DFT results

1. Ti(10-10) (P6_3/mmc) on a GeSe(100) (Pnma) substrate: r2SCAN+rVV10 closest atomic contact across the interface 2.47 Å, potential step due to the interface dipole -0.618 eV
2. Pm-3m NbIr3(111) on P-3m1 CaMg2Bi2(0001): r2SCAN+rVV10 closest atomic contact across the interface 2.64 Å, potential step due to the interface dipole 2.39 eV
3. Ti8C5(01-12) (R-3m) on a DyCl3(001) (Cmcm) substrate: r2SCAN+rVV10 closest atomic contact across the interface 2.41 Å, potential step due to the interface dipole -0.699 eV
4. Au(111) (Fm-3m) on a CaAl4O7(100) (C2/c) substrate, coincidence cell 2: r2SCAN+rVV10 closest atomic contact across the interface 2.35 Å, potential step due to the interface dipole 0.927 eV
5. Ca3SnO(110) (Pm-3m) on a SiO2(10-11) (P3_221) substrate, coincidence cell 2: r2SCAN+rVV10 closest atomic contact across the interface 2.20 Å
6. Ag(100) (Fm-3m) on a NbP(001) (I4_1md) substrate, coincidence cell 2: r2SCAN+rVV10 closest atomic contact across the interface 2.67 Å
7. ZrMo2(111) (Fd-3m) on a HfS2(0001) (P-3m1) substrate: r2SCAN+rVV10 closest atomic contact across the interface 2.43 Å, potential step due to the interface dipole -1.76 eV
8. NiSi(001) (Pnma) on a CaIn2P2(0001) (P6_3/mmc) substrate: r2SCAN+rVV10 closest atomic contact across the interface 2.54 Å, potential step due to the interface dipole -0.29 eV
9. Fm-3m ThGe(100) on Pnma LaAsTe(101): r2SCAN+rVV10 closest atomic contact across the interface 3.04 Å, potential step due to the interface dipole -0.03 eV
10. Mn2Au(001) (I4/mmm) on a CdTe(100) (F-43m) substrate: r2SCAN+rVV10 closest atomic contact across the interface 2.67 Å, potential step due to the interface dipole -1.38 eV
11. P-6m2 NbN(10-10) on Pbcm PbO(100): r2SCAN+rVV10 closest atomic contact across the interface 3.32 Å, potential step due to the interface dipole 0.53 eV
12. PtSn(10-11) (P6_3/mmc) on a BaAl2Te4(100) (P4/nbm) substrate: r2SCAN+rVV10 closest atomic contact across the interface 2.50 Å, potential step due to the interface dipole 0.563 eV